Computed values

Crystal, Space group, Functional, Result
tetragonal MoPtCo₆, "P4/mmm, tetragonal", PBEsol, unit cell volume (8 atoms) 91.01 Å³; volume per atom 11.38 Å³
monoclinic Au₇Ag₂In₂, "C2/m, monoclinic", PBEsol, volume of the conventional unit cell 415.2 Å³; number of atoms in the cell 22
tetragonal KCo₂N₂, "I4/mcm, tetragonal", r²SCAN+rVV10, cell volume 328.8 Å³; number of formula units Z 4; volume per atom 16.44 Å³
monoclinic (C₄H₈S₂)(Br₂), "C2/m, monoclinic", r²SCAN+D4, unit cell volume 441.6 Å³; number of atoms in the cell 32
cubic LiCuSb, "F4̄3m, cubic", r²SCAN, unit cell volume 217.0 Å³; number of atoms in the cell 12
tetragonal Ti₂Fe₂Ni₂GaAl, "P4̄m2, tetragonal", r²SCAN, unit-cell volume 100.0 Å³; number of formula units Z 1
triclinic YAg₃PdO₄, "P1, triclinic", r²SCAN, cell volume V (Z = 4) 563.8 Å³; volume per atom 15.66 Å³
hexagonal Nb₄Cr₃, "P6/mmm, hexagonal", HSE06, unit-cell volume 106.3 Å³; number of atoms in the cell 7
hexagonal Co₂Pd₂GaSb, "P6̄m2, hexagonal", MACE-MPA-0 (machine-learned potential), cell volume V (Z = 1) 86.40 Å³; volume per atom 14.40 Å³
rhombohedral RhRuF₆, "R3̄, rhombohedral", r²SCAN+rVV10, "conventional cell volume (hexagonal axes, 24 atoms) 280.3 Å³"
elpasolite Cs₂KScCl₆, "Fm3̄m, cubic", r²SCAN0, unit cell volume 1293 Å³; number of atoms in the cell 40; volume per atom 32.33 Å³
rhombohedral HfZr₄CN₄, "R3m, rhombohedral", PBEsol, "unit cell volume (hexagonal axes, Z = 3) 357.4 Å³"
monoclinic CaPbP₂O₈, "C2/c, monoclinic", r²SCAN-L, conventional cell volume (48 atoms) 635.5 Å³
trigonal KBi₂Te₃, "P3̄m1, trigonal", r²SCAN, unit cell volume 219.8 Å³; number of atoms in the cell 6
trigonal Ag₅Cu₄, "P31m, trigonal", MEAM (force field), volume of the unit cell (9 atoms) 133.0 Å³; volume per atom 14.78 Å³
rock-salt cesium iodide, -, LDA, volume of the conventional unit cell 415.0 Å³; number of formula units Z 4
orthorhombic ScGa₂AlN₄, "Cmmm, orthorhombic", mBEEF, volume of the unit cell (16 atoms) 154.1 Å³
rhombohedral Ba₆Ni₅O₁₅, "R32, rhombohedral", MACE-MPA-0 (machine-learned potential), "unit cell volume (hexagonal axes, 78 atoms) 1126 Å³"
hexagonal LaCu₃Al₂, "P6/mmm, hexagonal", GAM, unit cell volume (6 atoms) 103.9 Å³
monoclinic Ge₂Mg₂Se₂STe, "Cm, monoclinic", PBEsol, conventional cell volume 345.0 Å³; number of formula units Z 2
tetragonal Ba₂MgAg₃Al₄, "P4̄m2, tetragonal", r²SCAN, conventional cell volume 244.3 Å³; number of formula units Z 1
HZO, "Pban, orthorhombic", HSE06, volume of the conventional unit cell 133.3 Å³; number of atoms in the cell 12
rhombohedral In₃AlP₃Sb, "R3m, rhombohedral", MACE-MPA-0 (machine-learned potential), cell volume V (hexagonal axes) 650.3 Å³; number of atoms in the cell 24
CaZrN2, R-3m, PBEsol, "cell volume V (hexagonal axes, 12 atoms) 155.8 Å³"
rhombohedral MgZnSc₃AlO₈, "R3m, rhombohedral", PBEsol, "unit cell volume (hexagonal axes, 42 atoms) 473.0 Å³"
hexagonal Hf₄GaAlN₂, "P6̄m2, hexagonal", r²SCAN, conventional cell volume (8 atoms) 124.0 Å³; volume per atom 15.50 Å³
cubic cesium calcium hydride, "Pm3̄m, cubic", r²SCAN+D4, cell volume (5 atoms) 96.49 Å³
tetragonal In₂PAs, "P4̄m2, tetragonal", PET-OMat-S (machine-learned potential), unit cell volume 112.1 Å³; number of formula units Z 1
rhombohedral Cu₂PtCl₆, "R3̄, rhombohedral", r²SCAN+rVV10, "unit cell volume (hexagonal axes, Z = 3) 564.0 Å³"
monoclinic PtIn₃Ga, "C2/m, monoclinic", r²SCAN, unit cell volume (Z = 4) 452.6 Å³
rhombohedral MgBe₃SeTe₃, "R3m, rhombohedral", PET-MAD-S 1.6+D3(BJ) (machine-learned potential), cell volume (hexagonal axes) 556.3 Å³; number of atoms in the cell 24
orthorhombic LiBiInO₄, "Imma, orthorhombic", r²SCAN, cell volume (28 atoms) 399.6 Å³